With rev-vdW-DF2, we obtain for HfPtS3Te (space group P3m1) (+4.5% strain along the [0001] axis, no transverse cell relaxation) an onset of strong absorption (10 per μm) of 1.230 eV, a reflectance at 589 nm of 38.73 %, a refractive index at 589 nm of 3.750, an extinction coefficient at 589 nm of 1.385, a refractive index at 193 nm of 1.905 and an extinction coefficient at 193 nm of 1.904.
With r2SCAN+rVV10, we obtain for Sc2Te3 (space group P21/m) an elastic constant (C46) of 5.9 GPa.
With r2SCAN+rVV10, we obtain for Fm-3m TiN(100) on Im-3m Ta(110), fit 3 a work of separation of 2.82 J/m², a shortest distance across of 2.13 Å and a contact potential of -2.13 eV.
Calculations on Ba2CN2Cl2 (space group C2/m) with LDA yield a volume of 22.9 Å³ per atom.
With r²SCAN, we obtain for Sr3CaSn4O12 (space group Pm) an elastic constant (C11) of 268 GPa, an elastic constant (C12) of 112 GPa, an elastic constant (C13) of 113 GPa, an elastic constant (C22) of 277 GPa, an elastic constant (C23) of 101 GPa and an elastic constant (C33) of 270 GPa.
With AMSET without the carriers' screening of phonons (r2SCAN's bands fitted to HSE06's, with spin-orbit coupling), we obtain for MgCd7O8 (space group P3m1) a mobility of electrons at 900 K by AMSET of 36 cm²/(V s), a peak power factor with electrons at 900 K by AMSET of 4.1 μW/(cm K²), a Seebeck coefficient with 10¹⁹ electrons per cm³ at 900 K by AMSET of -246 μV/K, a peak figure of merit with electrons at 900 K for an assumed lattice of 0.29, a mobility of electrons at 900 K by AMSET along the second-best axis of 37 cm²/(V s) and a rate at which polar phonons scatter electrons in the pure crystal at 900 K of 170.1 per ps.
Calculations on InGaS2 (space group Pmn21) (-0.8% strain applied along the [010] axis) with GGA-PBEsol (remark: doubtful: it relaxed to a cell whose proportions differ from the given one's by over 8%) yield a lowest optical phonon at the zone centre (negative if imaginary) of 50.60 cm⁻¹, a mean lattice thermal conductivity at 300 K of 4.955 W/(m K) and a mean lattice thermal conductivity at 300 K with a single isotope of each element of 4.987 W/(m K).
With r²SCAN, we obtain for CoIr (space group Pmma) a states at Fermi level with spin-orbit coupling of 0.95 per eV per atom and a cohesive energy with spin-orbit coupling of 5.48 eV/atom.